With PET-OMat-S (machine-learned potential), we obtain for NaLuO2 (sodium lutetium oxide) (I4_1/amd) a volume of the conventional unit cell of 206.2 Å³ and a number of formula units Z of 4.
Calculations on TaMoPt2Al4 intermetallic (Pmmm) with HSEsol yield a volume of the conventional unit cell (8 atoms) of 119.4 Å³.